{"formula": "GaAl2As3", "sg": "Cc", "case": "Al_{i} defect, optimal growth conditions for forming the defect", "xc": "r²SCAN with HSE06 band edges", "remark": "further charges may be stable", "ΔE_f(q = +3) with the Fermi energy at the VBM [eV]": 0.86, "ΔE_f(q = +2) with the Fermi energy at the VBM [eV]": 1.64}
{"formula": "α-zinc aluminum sulfide", "case": "In_{Zn} defect, optimal growth conditions for forming the defect", "xc": "r²SCAN with HSE06 band edges", "ΔE_f(q = +1) with the Fermi energy at the VBM [eV]": -1.72, "ΔE_f(q = 0) with the Fermi energy at the VBM [eV]": 1.43, "ΔE_f(q = -1) with the Fermi energy at the VBM [eV]": 4.37}